[GGA-PBEsol] MgNa₂SiTe₄ (I4̄2m): cell volume (Z = 2) = 452.1 Å³, volume per atom = 28.25 Å³
[r²SCAN] C₄Hf₂TaV (Cmmm): cell volume = 180.5 Å³, number of formula units Z = 2
[optB88-vdW] PoBiBr (P3m1): cell volume (3 atoms) = 110.1 Å³
[GGA-PBEsol] Ir₅MnV₂ (Amm2): cell volume = 213.2 Å³, number of atoms in the cell = 16, volume per atom = 13.32 Å³
[HSE] AlGaSeTe₂ (Cm): cell volume = 300.6 Å³, number of formula units Z = 2, volume per atom = 30.06 Å³
[GGA-PBE] AsBiCa₄ (I4mm): cell volume = 369.1 Å³, number of formula units Z = 2
[r²SCAN] C54-Si₂Ti: cell volume = 335.3 Å³, number of atoms in the cell = 24
[PET-OMat-S (machine-learned potential)] IrPdSi (F4̄3m): cell volume (12 atoms) = 182.2 Å³, volume per atom = 15.18 Å³
[r2SCAN+rVV10] Ca₂Sb₄Sc₃ (P2₁/c): cell volume (18 atoms) = 463.0 Å³
[r²SCAN] AuNTh (P4/nmm): cell volume (Z = 2) = 121.9 Å³
[r²SCAN] Hf₅PdSn₃ (P6₃/mcm): cell volume = 374.0 Å³, number of formula units Z = 2, volume per atom = 20.78 Å³
[r²SCAN] Cu₃RbS₂ (C2/m): cell volume = 446.9 Å³, number of atoms in the cell = 24
[GGA-PBE] Ba₂CsI₆Tl (R3): cell volume (hexagonal axes, Z = 3) = 1699 Å³
[r2SCAN+rVV10] AgAlCdTe₃ (Cm): cell volume = 380.5 Å³, number of atoms in the cell = 12
[r2SCAN+SOC] Au₂LaSi₂ (I4/mmm): cell volume = 194.8 Å³, number of formula units Z = 2
[r²SCAN] Al₂Ca₃Sb₄ (Pnnm): cell volume = 527.0 Å³, number of atoms in the cell = 18